DFT results

r²SCAN+rVV10 gives Br2 S7 Te1 in No. 62 an electron DOS effective mass of 4.3 m_e, a CB effective density of states at 300 K of 2.3e+20 cm^-3, a spacing of the two lowest CBs of 0.00 eV, a valence-band hole effective mass of 4.4 m_e, a valence band DOS mass of 6.6 m_e and a N$_v$ at 300 K of 4.2e+20 cm^-3.
r²SCAN gives Ag2 F8 Pb1 Zr1 in No. 47 an electron DOS effective mass of 1.6 m_e, a CB effective density of states at 300 K of 5.2e+19 cm^-3, a spacing of the two lowest CBs of 0.30 eV, a valence-band hole effective mass of 19 m_e, a valence band DOS mass of 19 m_e and a N$_v$ at 300 K of 2.1e+21 cm^-3.
r²SCAN+rVV10 predicts that C$_4$H$_7$NO$_6$ in No. 14 has an electron DOS effective mass of 9.4 m_e, a CB effective density of states at 300 K of 7.2e+20 cm^-3, a spacing of the two lowest CBs of 0.00 eV, a valence-band hole effective mass of 5.3 m_e, a valence band DOS mass of 11 m_e and a N$_v$ at 300 K of 9.2e+20 cm^-3.
r²SCAN+rVV10 predicts that C$_{12}$H$_{16}$Cs$_2$N$_{12}$O$_{16}$Zn in No. 12 has an electron DOS effective mass of 3.4 m_e, a CB effective density of states at 300 K of 1.6e+20 cm^-3, a spacing of the two lowest CBs of 0.10 eV, a valence-band hole effective mass of 14 m_e, a valence band DOS mass of 9.8 m_e and a N$_v$ at 300 K of 7.7e+20 cm^-3.
r²SCAN+rVV10 gives F4 O2 Rh1 in No. 2 an electron DOS effective mass of 8.0 m_e, a CB effective density of states at 300 K of 5.6e+20 cm^-3, an energy of the next same-spin conduction band above the lowest conduction band of 0.87 eV, a valence-band hole effective mass of 4.3 m_e, a valence band DOS mass of 11 m_e and a N$_v$ at 300 K of 9.3e+20 cm^-3.
r²SCAN predicts that Rb3CdH5 in I4/mcm has an electron DOS effective mass of 1.6 m_e, a CB effective density of states at 300 K of 5.3e+19 cm^-3, a spacing of the two lowest CBs of 0.00 eV, a valence-band hole effective mass of 1.4 m_e, a valence band DOS mass of 1.3 m_e and a N$_v$ at 300 K of 3.9e+19 cm^-3.
r²SCAN gives Li2CuPdO4 in P2/m an electron DOS effective mass of 0.88 m_e, a CB effective density of states at 300 K of 2.1e+19 cm^-3, an energy of the next same-spin conduction band above the lowest conduction band of 0.13 eV, a valence-band hole effective mass of 4.6 m_e, a valence band DOS mass of 6.0 m_e and a N$_v$ at 300 K of 3.7e+20 cm^-3.
r²SCAN+rVV10 gives K2Zn2AsP in P-6m2 an electron DOS effective mass of 0.15 m_e, a CB effective density of states at 300 K of 1.4e+18 cm^-3, a spacing of the two lowest CBs of 0.57 eV, a valence-band hole effective mass of 0.43 m_e, a valence band DOS mass of 1.5 m_e and a N$_v$ at 300 K of 4.6e+19 cm^-3.